Simulation summary

At the PET-OMat-S (machine-learned potential) level, Pt substituting for Ni in Ni3N (P6322) (1 in 18) shows a substitution energy of 0.93 eV. At the r2SCAN level, Sn substituting for In (site 2 of 2) in Sc12ZrIn3 (P4/mmm) (1 in 6) shows a near-Fermi-level density of states (DOS, window half-width ≈ 0.4 eV) of 1.343 states/eV per atom. According to r2SCAN, CuAlP$_{4}$ (#76) has an atomic volume of 18.9 Å^3/atom. At the r2SCAN level, TiSn2Se6 (C2/m) (remark: doubtful: it includes the strain energy of another functional's geometry) shows a formation energy from the elements of -0.67 eV/atom.